When WMoS2Se2 [P-6m2] is calculated with rev-vdW-DF2, the volume of the unit cell (6 atoms) is 115.4 Å³.
When B2 CoAl [Pm-3m] is calculated with MEAM (force field), the unit-cell volume is 23.37 Å³ and the number of formula units Z is 1.
When Si2H2Cl4 [P21/c] is calculated with r2SCAN+D3(BJ), the unit cell volume is 368.2 Å³ and the number of formula units Z is 2.
We ran optPBE-vdW on 2H-NbS2 [P63/mmc] and found that its conventional cell volume is 122.5 Å³, its number of formula units Z is 2 and its volume per atom is 20.42 Å³.
When Zr2FeCu3 [R-3m] is calculated with DFT-PBEsol (remark: doubtful), the unit cell volume (hexagonal axes, 18 atoms) is 254.4 Å³ and the volume per atom is 14.13 Å³.
When Sc4CoPt [I422] is calculated with DFT-r2SCAN, the unit cell volume (12 atoms) is 238.2 Å³.
We ran r2SCAN+rVV10 on LaI2 [I4/mmm] and found that its conventional cell volume (Z = 2) is 216.9 Å³.
When CaMg2N2 [P-3m1] is calculated with DFT-r2SCAN, the unit cell volume (5 atoms) is 65.35 Å³.
When Ag3Al2GaSe6 [C2] is calculated with SevenNet-0 (machine-learned potential), the conventional cell volume is 612.5 Å³, the number of atoms in the cell is 24 and the volume per atom is 25.52 Å³.
We ran DFT-r2SCAN on Zr2Te [P-62m] and found that its unit cell volume (9 atoms) is 203.4 Å³.
When VWN3 [P21212] is calculated with DFT-r2SCAN, the unit cell volume is 418.0 Å³ and the number of atoms in the cell is 40.
We ran MACE-MPA-0 (machine-learned potential) on Au2CuSn [Pmm2] and found that its unit cell volume is 146.8 Å³, its number of atoms in the cell is 8 and its volume per atom is 18.35 Å³.
When ordered Sn0.2Ge0.8Se0.3S0.3Te0.4 [Amm2] is calculated with DFT-PBEsol, the volume of the conventional unit cell (40 atoms) is 964.6 Å³.
When ordered Sn0.5Si0.25Ge0.25 [Imm2] is calculated with DFT-PBE, the volume of the conventional unit cell (16 atoms) is 460.4 Å³ and the volume per atom is 28.78 Å³.
We ran DFT-PBE on Sr2TiRuO6 [P4/mmm] and found that its cell volume V (Z = 1) is 122.8 Å³.
When ordered Al0.2Ga0.8As0.2Sb0.8 [Cm] is calculated with PET-OMAD-S (machine-learned potential), the cell volume (20 atoms) is 547.8 Å³.